DFT results

r2SCAN+rVV10 gives CdLu<sub>2</sub>Te<sub>4</sub> [Fd-3m] a volume of the conventional unit cell of 1887 Å³ and a number of atoms in the cell of 56.
vdW-DF2 predicts that GaAl3As2BiSb [Cm] has a volume of the conventional unit cell of 471.4 Å³, a number of atoms in the cell of 16 and a volume per atom of 29.47 Å³.